DFT results

cobalt rhodium oxide (CoRh2O4) (space group Fd-3m), neutral Co vacancy, Co-rich conditions
functional: r²SCAN+U
change of net moment: 5 μB

La2NiO3F2 (space group Cccm), neutral O vacancy, site 8h at 0 0.23 0.25, O-rich
functional: r²SCAN+U
change of net moment: 0.0 μB

chalcopyrite BeSiAs2, neutral Si vacancy, Si-rich conditions
functional: r2SCAN
remark: ends as As on Si's site beside a vacancy of As
change of net moment: 0.0 μB

Ni7Ba2F18 (space group P-1), neutral F vacancy, Wyckoff position 2i (0.32, 0.51, 0.47), F-rich limit
functional: r²SCAN+U
change of net moment: -1 μB

Cd2MgSe2S (space group Cmc21), neutral Mg vacancy, Mg-rich conditions
functional: r²SCAN+rVV10
change of net moment: 0.0 μB

Cr2SrO4 (space group Pmmn), neutral Sr vacancy, under Sr-rich growth conditions, 2a site at x = 0.25, y = 0.25, z = 0.14
functional: r²SCAN+U
change of net moment: 0.0 μB

C3H5NO2SZn (space group P212121), neutral C vacancy, under C-rich growth conditions, 4a site at x = 0.16, y = 0.74, z = 0.85
functional: r²SCAN+rVV10
change of net moment: 0.0 μB

LiNbO3-type zinc tin trioxide, neutral Sn vacancy, Sn-rich conditions
functional: r2SCAN
change of net moment: 0.0 μB

barium diselenide (BaSe2) (space group C2/c), neutral Ba vacancy, Ba-rich conditions
functional: r²SCAN+rVV10
change of net moment: 0.0 μB

CdMgTe2 (space group R3m), neutral Mg vacancy, Mg-rich conditions
functional: r²SCAN+rVV10
change of net moment: 0.0 μB

ZnMg3Se4 (space group P-43m), neutral Mg vacancy, Mg-rich conditions
functional: r²SCAN+rVV10
change of net moment: 0.0 μB

galena (PbS) (space group Fm-3m), neutral S vacancy, S-rich
functional: r²SCAN+rVV10
change of net moment: 0.0 μB